Computed values

Q: What does r2SCAN give for BaMgAgAl (space group R3m, rhombohedral)?
A: The real part ε_1 of the complex permittivity for 633 nm light is -6.1 and the imaginary part of the dielectric function at 633 nm is 9.3.

Q: What does HSE06 give for MgB2C2 (space group Pnnm)?
A: The volume per atom is 9.2 A^3/atom.

Q: What does evGW@r²SCAN give for BeZnSeTe (space group Pmm2, orthorhombic) (-1% biaxial strain in the (010) plane)?
A: The calculated minimum direct band gap is 2.771 eV.

Q: What does r2SCAN give for Sr₂YOsO₆ (space group P2₁/c, monoclinic)?
A: The elastic tensor component C44 is 68.6 GPa, the elastic tensor component C55 is 61.0 GPa, the elastic tensor component C66 is 97.4 GPa, the elastic tensor component C15 is -3.5 GPa, the elastic tensor component C25 is 1.4 GPa and the elastic tensor component C35 is -0.2 GPa.

Q: What does r²SCAN+rVV10 give for sodium tetrahydroxyborate (space group P2₁/c, monoclinic)?
A: The basal spacing of the crystal is 5.15 Å and the nearest atom-pair distance across the interlayer gap is 1.71 Å.

Task: estimate the r2SCAN result for the 119Sn Mössbauer effect in SrZn₃Sn₃ (space group R-3m, rhombohedral).
Answer: δ(Sn) relative to CaSnO₃ or SnO₂ 2.38 mm/s, quadrupolar splitting for Sn -1.42 mm/s, tin electric field gradient (V_zz) 16.2 ×10²¹ V/m² and η of the EFG at Sn 0.60

Task: estimate the r²SCAN+U result for CaNi₂F₆ (space group P-31m, trigonal) (remark: the magnetic order is undecided).
Answer: net magnetic moment μ 0.44 Bohr magnetons per atom

Task: estimate the TM result for LaCoH₆ (space group R-3m, rhombohedral).
Answer: heat of formation -0.45 eV per atom

Q: What does r²SCAN+rVV10 give for the (01-18) surface plane of K₄HgCdTe₂ (space group R-3m, rhombohedral)?
A: The surface energy γ is 0.30 J m⁻².

Q: What does r2SCAN give for BaEuInNbO₆ (space group F-43m, cubic)?
A: The heat of formation is -2.85 eV per atom.

Task: estimate the r2SCAN result for NbAuGa2 (space group P4/mmm).
Answer: Im ε_inter at ħω = 0.5 eV 28, Im ε_inter at ħω = 0.75 eV 17, Im ε_inter at ħω = 1 eV 17, Im ε_inter at ħω = 1.25 eV 14, Im ε_inter at ħω = 1.5 eV 16 and Im ε_inter at ħω = 2 eV 17

Task: estimate the PET-OMat-S (machine-learned potential) result for NbNi₂ (space group Fd-3m, cubic).
Answer: volume per atom 13.0 A^3/atom

Q: What does PBEsol give for lanthanum monotelluride (space group P-6m2, hexagonal)?
A: The bulk modulus B is 56 GPa.
In experiments on LaTe (Fm-3m), the bulk modulus is 60.6 GPa.

Q: What does r²SCAN + SOC give for electron carriers in TaRhGe (space group Pnma, orthorhombic) (remark: The undoped crystal's own electrons and holes change the coefficient by 10 μV/K or more up to 10²⁰ per cm³ at 300 K, up to 10²¹ at 600 K and up to 10²¹ at 900 K, and the second set's often at heavier doping and lower temperature too. Those values, of which some even have their sign reversed, hang on the overlap, and on giving electrons and holes the same relaxation time. HSE06 gives these bands no gap)?
A: The absolute Seebeck coefficient S(T = 300 K) at doping level N = 1e+18 cm⁻³ is 19 μV/K, the absolute Seebeck coefficient S(T = 300 K) at doping level N = 1e+19 cm⁻³ is 18 μV/K, the absolute Seebeck coefficient S(T = 300 K) at doping level N = 1e+20 cm⁻³ is 15 μV/K and the absolute Seebeck coefficient S(T = 300 K) at doping level N = 1e+21 cm⁻³ is -22 μV/K.

Task: estimate the r2SCAN result for Hf₂FeCoRh₂Al₂ (space group P-4m2, tetragonal).
Answer: hafnium electric field gradient (V_zz) 1.17 ×10²¹ V/m², η of the EFG at Hf 0.94, absolute value of eQV_zz/h at the hafnium nucleus 95.1 MHz, max. NQR freq. (Hf) 18.4 MHz, iron electric field gradient (V_zz) -0.31 ×10²¹ V/m² and η of the EFG at Fe 0.00

Task: estimate the r²SCAN+U+rVV10 and HSE06 result for VWSe₂S₂ (space group P-6m2, hexagonal) (remark: signs depend on the cell's orientation).
Answer: piezoelectric coefficient d22 -1.2 pC/N

Q: What does r2SCAN give for CdZn₂S₃ (space group P6₃mc, hexagonal)?
A: The volume per atom is 21.4 A^3/atom.

Task: estimate the G0W0 with spin-orbit coupling result for K₄Hf₅O₁₂ (space group P-3m1, trigonal).
Answer: calculated band-gap energy 5.39 eV

Q: What does r2SCAN give for Hf4ZrMnSb2 (space group I4/mcm)?
A: The hafnium electric field gradient (V_zz) is 12.0 ×10²¹ V/m², the η of the EFG at Hf is 0.39, the absolute value of eQV_zz/h at the hafnium nucleus is 974 MHz, the max. NQR freq. (Hf) is 205 MHz, the zirconium electric field gradient (V_zz) is 6.16 ×10²¹ V/m² and the η of the EFG at Zr is 0.00.

Task: estimate the r²SCAN+rVV10 result for amorphous TaLuOx (Ta:Lu = 93:7) (remark: a learned potential made the glass).
Answer: ⟨Z*⟩ of Lu 4.06 e, ⟨Z*⟩ of O -2.47 e and ⟨Z*⟩ of Ta 6.14 e

Q: What does r²SCAN+rVV10 give for C₁₄H₉ClN₄O₂ (space group P2₁, monoclinic)?
A: The convex hull distance ΔE_hull is 420 meV/atom, the cohesion energy is 5.14 eV per atom and the mass per unit volume is 1.58 g/cc.

Q: What does r2SCAN give for the (10-10) surface plane of Ti₂CS MAX phase (terminated by S (out of Ti₂S) over 2 Ti (out of Ti₂S) and 2 C)?
A: The work function Φ is 3.95 eV.

Q: What does r2SCAN give for Sc3CoAl3Ge2 (space group P-62m)?
A: The Ge 4s PDOS per atom integrated over occupied states is 1.3, the occupied Ge 4s band centre relative to E_F is -9.45 eV, the Ge 4p PDOS per atom integrated over occupied states is 3.2 and the occupied Ge 4p band centre relative to E_F is -3.37 eV.

Q: What does r2SCAN give for La₂Ni₂Ge (space group Immm, orthorhombic)?
A: The La 5d partial density of states at the Fermi level per eV per La atom is 0.41, the La 4f partial density of states at the Fermi level per eV per La atom is 0.047, the Ni 3d partial density of states at the Fermi level per eV per Ni atom is 0.25, the Ge 4s partial density of states at the Fermi level per eV per Ge atom is 0.015 and the Ge 4p partial density of states at the Fermi level per eV per Ge atom is 0.18.

Q: What does HSE06 give for Mg(NO3)2·2H2O (space group P21/c)?
A: The calculated single-layer band gap is 5.64 eV.

Task: estimate the r²SCAN+rVV10 shifted to the HSE06 gap result for Cs2AgScCl6 (space group Fm-3m).
Answer: threshold energy for direct absorption of 10 per micrometer 5.00 eV, direct absorption coefficient at 589 nm 0.00 per μm and theoretical maximum power conversion efficiency of a 0.5 μm thick solar cell from direct absorption 0.0 %

Task: estimate the r²SCAN+rVV10 result for C₁₀H₁₀CdCl₂N₂ (space group P2₁/c, monoclinic).
Answer: distance between the nearest hydrogen and carbon atoms 1.08 Å, distance between the nearest nitrogen and carbon atoms 1.34 Å, distance between the nearest nitrogen and cadmium atoms 2.34 Å and distance between the nearest hydrogen and chlorine atoms 2.64 Å

Q: What does r2SCAN give for the (010) surface plane of wurtzite-stannite Cu₂MgSiS₄ (terminated by 2 S over 2 Cu)?
A: The outward relaxation of surface S atoms relative to the slab center is 0.07 Å.

Task: estimate the r2SCAN result for Au₁₄ZnSn (space group P4/mmm, tetragonal).
Answer: Im ε_inter at ħω = 3 eV 8.9 and Im ε_inter at ħω = 5 eV 4.7

Task: estimate the r2SCAN result for KPH₄ (space group Cmcm, orthorhombic).
Answer: hole effective mass along the c axis 0.48 m0, hole effective mass along the a axis 1.6 m0 and hole effective mass along b 3.0 m0

Task: estimate the HSE06 result for Cs₂AgGaCl₆ (space group Fm-3m, cubic).
Answer: calculated minimum direct energy gap 2.30 eV and calculated E_g (with SOC) 2.28 eV

Q: What does HSE06+D3 give for BiScS₃ (space group P2₁/m, monoclinic) (temperature: 300)?
A: The BTE-calculated κ_latt in the direction of easiest heat flow at room temperature (DFT-HSE06) is 8.01 W/(m K), the HSE06-BTE average κ_lat at room temperature with no isotope scattering is 5.26 W/(m K), the four-phonon scattering fraction for heat-carrying phonons at room temperature (BTE, HSE06) is 3.9 %, the phonon MFP at 50% of cumulative κ_L at room temperature from the HSE06 Boltzmann transport equation is 88.9 nm, the phonon thermal conductivity along a at room temperature from the BTE with HSE06 force constants is 5.94 W/(m K) and the lattice thermal conductivity κ_b at room temperature from HSE06 BTE calculations is 8.01 W/(m K).